DFT results

Task: estimate the r2SCAN+rVV10 result for AlSb(110) [F4̄3m] with a PtGe₂(101) [Pnnm] overlayer.
Answer: closest atomic contact across the interface 2.43 Å